Simulation summary

- (001)-oriented ordered ZrSe0.5S1.5 surface (#31), top layer Se, then S, from the bulk band edges: HSE06 surface electron affinity 5.20 eV
- SrCoTeO5 (C2/c), (110) surface, 10.4 Å film: r2SCAN surface electron affinity 3.28 eV
- (001)-oriented CaZnFeAs2O10 surface (#2), top layer half a layer of CaO2, then As, from the bulk band edges: HSE06 surface electron affinity 5.02 eV
- (010)-oriented InS surface (#58), top layer S, then In, from the bulk band edges: HSE06 surface electron affinity 4.90 eV
- CaAl4O7 (C2/c), (110) surface, ending in O over Al, from the bulk band edges: r2SCAN surface electron affinity 1.70 eV
- H2Cd2O3, 2D slab: HSE06 electron affinity 2.18 eV
- Sr3ZnCoO6 (C2/c), (001) surface, ending in O over SrZn, from the bulk band edges: r²SCAN+U surface electron affinity 2.86 eV
- (100)-oriented ZnCaSrSbAs surface (#36), top layer ZnCaSrSbAs, then ZnCaSrSbAs, from the bulk band edges: r²SCAN+rVV10 surface electron affinity 2.94 eV